[r²SCAN+SOC] cubic AlFeRuZr (space group #216) (remark: another spin order may be lower): magnetic moment = 0.86 μB per formula unit
[DFT-r2SCAN] Zn3CoTaN4 (space group Pm) (remark: the magnetic order is undecided): magnetic moment = 2.00 μB per formula unit
[DFT-r2SCAN] monoclinic TiRh2Te4 (space group #12): magnetic moment = 0.00 μB per formula unit
[DFT-PBE] cubic MgSO3 (space group #215): magnetic moment = 0.00 μB per formula unit
[DFT-r2SCAN] half-Heusler NiTmSb (remark: 4f moments left out): magnetic moment = 0.00 μB per formula unit
[DFT-r2SCAN] tetragonal Ir2UGe2 (space group #129): magnetic moment = 0.00 μB per formula unit
[HISS] orthorhombic CuCoRuTa (space group #47) (remark: other calculations of this phase find no net moment): magnetic moment = 1.49 μB per formula unit
[DFT-r2SCAN] Y4CuTe3 (space group Cmcm): magnetic moment = 0.00 μB per formula unit
[r²SCAN+rVV10] monoclinic Bi2S3 (space group #14): magnetic moment = 0.00 μB per formula unit
[DFT-r2SCAN] hexagonal Fe4LuB (space group #191): magnetic moment = 8.39 μB per formula unit
[DFT-r2SCAN] orthorhombic Al5CuNd3 (space group #74) (remark: 4f moments left out): magnetic moment = 0.00 μB per formula unit
[DFT-PBEsol] rhombohedral PtCoIr2 (space group #160) (remark: another spin order may be lower): magnetic moment = 1.67 μB per formula unit
[DFT-r2SCAN] CeGa2H2 (space group P-3m1) (remark: the magnetic order is undecided): magnetic moment = 0.00 μB per formula unit
[DFT-r2SCAN] cubic BeNi7 (space group #225): magnetic moment = 4.19 μB per formula unit
[DFT-r2SCAN] cubic InCoHf2 (space group #225): magnetic moment = 0.00 μB per formula unit
[r²SCAN+rVV10] PtC6N4H12Cl2 (space group P-1): magnetic moment = 0.00 μB per formula unit
[LDA+SOC] hexagonal MnB2 (space group #191) (remark: not the ground state): magnetic moment = 1.62 μB per formula unit
[r²SCAN+U] scheelite-type MoBaO4: magnetic moment = 0.00 μB per formula unit
[r²SCAN+rVV10] monoclinic Ni7MnAg2Ca2 (space group #6) (remark: another spin order may be lower): magnetic moment = 7.17 μB per formula unit
[DFT-PBEsol] tetragonal Be3CoO (space group #115): magnetic moment = 0.00 μB per formula unit
[revPBE] tetragonal MnSe (space group #119): magnetic moment = 0.00 μB per formula unit
[DFT-r2SCAN] MgPd6Sb (space group Fm-3m): magnetic moment = 0.00 μB per formula unit
[r²SCAN+rVV10] monoclinic Co7Ta2 (space group #12) (remark: another spin order may be lower): magnetic moment = 9.25 μB per formula unit
[DFT-r2SCAN] tetragonal AlMoYC (space group #107): magnetic moment = 0.00 μB per formula unit
[DFT-HSE06] MgHgTe2 (space group P-4m2): magnetic moment = 0.00 μB per formula unit
[r²SCAN+rVV10] rhombohedral BiIn2Au (space group #166): magnetic moment = 0.00 μB per formula unit
[r²SCAN+rVV10] Sr2AuHgGeAs (space group Pmma): magnetic moment = 0.00 μB per formula unit
[DFT-r2SCAN] monoclinic Ga3InGe2S2 (space group #7): magnetic moment = 0.00 μB per formula unit
[vdW-DF-cx] triclinic Al2MgH8 (space group #1): magnetic moment = 0.00 μB per formula unit
[r²SCAN+U] MnHPO4 (space group Cc): magnetic moment = 0.00 μB per formula unit
[r²SCAN+rVV10] monoclinic Ca9(OH)16Te·H2O (space group #8): magnetic moment = 0.00 μB per formula unit
[r²SCAN+U] GaNbVO6 (space group P42nm): magnetic moment = 0.00 μB per formula unit